Simulation summary

## NpSiH (Cmcm)
DFT (r2SCAN) results
plasma frequency: 2.32 eV
rms Fermi velocity: 3.84 ×10⁵ m/s
resistivity times mean free path: 37.6 ×10⁻¹⁶ Ω m²
lowest plasma frequency: 1.86 eV
highest plasma frequency: 2.81 eV
resistivity times mean free path along best axis: 28.9 ×10⁻¹⁶ Ω m²

## La3WN5 (I4/mcm)
r2SCAN + spin-orbit coupling results
remark: The undoped crystal's own electrons and holes change the coefficient by 10 μV/K or more up to 10¹⁸ per cm³ at 900 K, and the second set's often at heavier doping and lower temperature too. Those values hang on the gap, and on giving electrons and holes the same relaxation time. r2SCAN usually makes a gap too narrow. HSE06 gives these bands a gap of 1.57 eV
undoped Seebeck coefficient (600 K): 211 μV/K
undoped Seebeck coefficient (900 K): 190 μV/K

## nesquehonite (MgCO₃·3H₂O)
r2SCAN+rVV10 results
gap slope with pressure: 138 meV/GPa
calculated gap slope with log volume: -5.40 eV
calculated least direct gap slope with log volume: -5.39 eV
hydrostatic bulk modulus: 39.2 GPa

## Co₃N (P6₃22)
vdW-DF2 results
magnetic moment: 0.52 μB/atom

## Sc₃Ti/a-HfSiO₄ interface
r2SCAN with HSE06 band edges results
remark: a learned potential made the glass; doubtful
hole barrier: 4.903 eV

## Li₅PTe (P4/mmm)
MS2 results
electron effective mass: 0.42 m_e

## Pd₇Cu₄Ga (P3̄m1)
DFT (r2SCAN) results
states at the Fermi level per eV per atom of its element (Pd 4d): 0.34
states at the Fermi level per eV per atom of its element (Cu 3d): 0.13
states at the Fermi level per eV per atom of its element (Ga 4s): 0.092
states at the Fermi level per eV per atom of its element (Ga 4p): 0.28

## stannite Cu₂HgGeS₄, Al_Ge defect
r2SCAN with HSE06 band edges results
transition level above valence band (0/-1): 0.04 eV
transition level below conduction band (0/-1): 1.05 eV